Computed values

[HSE] AgGaSeTe (Cc, No. 9), under 6 GPa pressure (remark: without LO-TO splitting): top zone-centre optical mode = 271 cm^-1
[r²SCAN] Y3ScS6 (Pnnm): energy offset between the first and second valence bands = 0.06 eV